First-principles data

Calculations on Li4CaBi2 (R-3m) with DFT-PBEsol yield a mh* (harmonic average over directions) of 0.165 mₑ. With DFT (LDA), we obtain for Y4Zn3Ga (R-3m, #166) a calculated energy gap of 0.0 eV. With r²SCAN+rVV10, we obtain for cubic GeTe (Fm-3m) (remark: with spin-orbit coupling) a formation energy ΔEcp relative to the most competing phases of 52 meV per atom. With DFT-r2SCAN, we obtain for CaYPd8B2 (P6/mmm) a bulk modulus B0 of 146 GPa. Calculations on Rb2PdP2 (Cmcm, #63) with r²SCAN+rVV10 yield a volumetric mass density of 4.00 g/cm^3, a formation energy ΔEcp relative to the most competing phases of -93 meV per atom and a cohesive energy (E_coh) of 3.26 eV per atom. Calculations on LiNbO3-type magnesium metastannate with DFT-HSE06 (remark: doubtful: it includes the strain energy of another functional's geometry) yield a ΔHf of -2.1 eV per atom. Calculations on a Pd(111) contact to single-layer PtSe2 with r²SCAN+rVV10 yield an unrelaxed W_sep of 1.737 J m⁻², a monolayer–substrate separation of 2.191 Å, a work function Φ of the contact of 5.298 eV and a change in E_vac after adding the 2D layer of -0.174 eV. With r²SCAN+rVV10 with HSE06 band edges, we obtain for Cd_Cs in CsYCdSe3 (Cmcm, #63) (at the allowed chemical potentials that minimize its formation energy) a defect formation energy at the valence band maximum (q = +1) of 0.17 eV, a defect formation energy at the valence band maximum (q = 0) of 1.83 eV and a defect formation energy at the valence band maximum (q = -1) of 3.25 eV. With HSE06 with spin–orbit coupling, we obtain for holes in vacancy-ordered double perovskite cesium hexabromotellurate(IV) a peak thermoelectric power factor per relaxation time at 300 K of 20 ×10¹⁰ W/(m K² s), a peak thermoelectric power factor per relaxation time at 600 K of 28 ×10¹⁰ W/(m K² s) and a peak thermoelectric power factor per relaxation time at 900 K of 31 ×10¹⁰ W/(m K² s). Calculations on CrPd4 (I4/m, #87) with DFT-r2SCAN yield a Pd quadrupolar coupling magnitude of 44.4 MHz and a highest NQR transition frequency for Pd of 12.1 MHz. With HSE06, with r²SCAN's spin-orbit correction, we obtain for bismuth diselenide (BiSe2) (C2/m, #12) a calculated photodiode band gap of 0.77 eV. Calculations on Ba4N2ICl (R-3m, #166) with r²SCAN+rVV10 shifted to the HSE06 gap yield a calculated E_onset − Eg of 0.47 eV, a direct absorption edge (α = 10 μm⁻¹) of 2.95 eV, an optical absorption coefficient for vertical transitions at a wavelength of 589 nm of 0.23 per μm and a maximum theoretical PV efficiency for a 0.5-micrometer-thick absorber (direct absorption only) of 13.5 %.